Computed values

crystal & symmetry & case & method & remark & result \\
\hline
Mg8PtSi2 & C2/m & - & r²SCAN & - & electronic density of states at the Fermi level N(E$_F$) 0.21 per eV per atom \\
tetragonal InCd$_2$AgSe$_4$ & I$\bar{4}$2m, No. 121 & - & r²SCAN+rVV10 & - & net spin moment 0.0 Bohr magnetons per atom \\
monoclinic PtBa$_6$S$_5$ & C2/m, No. 12 & at a temperature of 300 K & r²SCAN+rVV10 & - & median phonon mean free path for heat conduction 74 nm; median v$_g$ of heat-carrying phonons 1.8 km/s; median τ of heat-carrying phonons 37 ps \\
Ta4W3 & Cm & - & r²SCAN & - & worst-axis resistivity scaling figure of merit ρ$_0$ × λ 12.1 ×10⁻¹⁶ Ω m² \\
GdCuO2 & R-3m & - & HSE & - & net spin moment 1.8 Bohr magnetons per atom \\
monoclinic Ni$_2$La$_2$Te$_5$ & C2, No. 5 & - & r²SCAN+rVV10 & the magnetic order is undecided & net spin moment 0.0 Bohr magnetons per atom \\
monoclinic CrF$_3$ & C2/m, No. 12 & - & r²SCAN+U+rVV10 & - & minimum Cr–F interatomic distance 1.92 Å \\
rhombohedral Ni$_4$ZrSc$_3$ & R$\bar{3}$m, No. 166 & - & r²SCAN & - & principal EFG component V$_{zz}$ at the Zr site 0.49 ×10²¹ V/m²; asymmetry parameter of the electric field gradient at Zr 0.00; magnitude of the Zr quadrupole coupling constant 2.10 MHz; Zr NQR frequency ν$_{NQR}$ (highest line) 0.629 MHz \\
monoclinic InTe & Cm, No. 8 & - & MACE-MPA-0+D3(BJ) (machine-learned potential) & - & maximum phonon frequency at Γ (simulation cell) 196.0 cm⁻¹ \\
trigonal Zr$_2$S$_3$ & P$\bar{3}$1c, No. 163 & - & r²SCAN & - & principal EFG component V$_{zz}$ at the S site -1.61 ×10²¹ V/m²; asymmetry parameter of the electric field gradient at S 0.36; magnitude of the S quadrupole coupling constant 2.70 MHz; S NQR frequency ν$_{NQR}$ (highest line) 1.38 MHz \\
tetragonal Au$_4$Ag$_2$Sr & I4/mmm, No. 139 & - & r²SCAN & - & L* value 87; a* value -5; CIELAB yellow-blue coordinate b* 16; CIELAB chroma C* 17 \\
cubic SnCoLa$_3$ & Pm$\bar{3}$m, No. 221 & - & HSE & - & wavenumber of the lowest-lying optical phonon at the Brillouin zone centre (negative if imaginary) 68.19 cm⁻¹ \\